DFT results

Zr4GeCdC2 (P-6m2, #187) was studied in MS-B86bl, where its formation energy equals -0.76 eV/atom.
TiMnFe2 (P4/mmm, #123) was studied in r2SCAN meta-GGA, where its formation energy equals -0.04 eV/atom.
Within DFT-LDA, Cd2Hg5S7 (R3m) (remark: doubtful: it includes the strain energy of another functional's geometry) is found to have a formation energy of -0.43 eV/atom.
La3Cu4In4 (I-43m, #217) was studied in r2SCAN meta-GGA, where its formation energy equals -0.38 eV/atom.
SrCaAl2Si2 (P-3m1) was studied in r2SCAN meta-GGA, where its formation energy equals -0.44 eV/atom.
Within r²SCAN+rVV10, C6H11NO2 (P2_1/c, #14) is found to have a formation energy of -0.36 eV/atom.
SrCaMg6 (Amm2) was studied in r2SCAN meta-GGA, where its formation energy equals -0.01 eV/atom.
Within r²SCAN+U, CaCoGe2O6 (C2/c, #15) is found to have a formation energy of -2.16 eV/atom.
BaSn(PO4)2 (C2/m, #12) was studied in r2SCAN meta-GGA, where its formation energy equals -2.59 eV/atom.
La2Rh3IrGe4 (P-4m2) was studied in r2SCAN meta-GGA, where its formation energy equals -0.94 eV/atom.
Within r²SCAN+U, CuAl3O6 (R-3, #148) is found to have a formation energy of -2.65 eV/atom.
Ca2YNbO6 (P2_1/c, #14) was studied in r2SCAN meta-GGA, where its formation energy equals -3.40 eV/atom.
A random alloy of GaSe0.75S0.25 (P63/mmc) was studied in r²SCAN+rVV10, where its formation energy equals -0.70 eV/atom.
Within r²SCAN+rVV10, Rb4Ce3InS8 (R-3m, #166) is found to have a formation energy of -1.84 eV/atom.
Within r²SCAN+U+rVV10, RbCrI3 (C2/c, #15) is found to have a formation energy of -1.02 eV/atom.
Within r²SCAN+rVV10, CaIn2Se4 (I422, #97) is found to have a formation energy of -1.08 eV/atom.
Within r2SCAN meta-GGA, SrPbSi (Pnma, #62) is found to have a formation energy of -0.26 eV/atom.
Within rev-vdW-DF2, HfTiMo2Si8 (P2) is found to have a formation energy of -0.40 eV/atom.
CuZn2Ga (P6_3/mmc, #194) was studied in r2SCAN meta-GGA, where its formation energy equals -0.01 eV/atom.
Y4SiN3 (P6_3/mmc, #194) was studied in r2SCAN meta-GGA, where its formation energy equals -1.58 eV/atom.
Rb4CsH5 (R-3m, #166) was studied in DFT (PBEsol), where its formation energy equals -0.19 eV/atom.
ZrTi2GaN (P4/mmm, #123) was studied in r2SCAN meta-GGA, where its formation energy equals -1.07 eV/atom.
Ba2CaSe2F2 (P-4m2, #115) was studied in DFT (PBEsol), where its formation energy equals -2.77 eV/atom.
Within r2SCAN meta-GGA, Mg3Ag3Zn2Ga (P-62m, #189) is found to have a formation energy of -0.09 eV/atom.
Li3SrMnN3 (R-3) was studied in r2SCAN meta-GGA, where its formation energy equals -0.76 eV/atom.
Within r2SCAN meta-GGA, CaLa5Zn3 (P6_3/mcm, #193) is found to have a formation energy of -0.18 eV/atom.
Sc3AsSe (P2_1/m, #11) was studied in AM05 (remark: doubtful: it includes the strain energy of another functional's geometry), where its formation energy equals -1.21 eV/atom.
Within r2SCAN meta-GGA, Ta7MoN8 (Imm2, #44) is found to have a formation energy of -1.23 eV/atom.
Ti2RhPtGa2 (P-6m2) was studied in OFR2 (remark: doubtful: it includes the strain energy of another functional's geometry), where its formation energy equals -0.79 eV/atom.
Within r2SCAN meta-GGA, La6Al3Zn2Cd (Cmmm) is found to have a formation energy of -0.36 eV/atom.
NaMn5Cl12 (C2/m, #12) was studied in r²SCAN+U+rVV10, where its formation energy equals -1.59 eV/atom.
Within r2SCAN meta-GGA, Lu2Ni3Si5 (Ibam, #72) is found to have a formation energy of -0.77 eV/atom.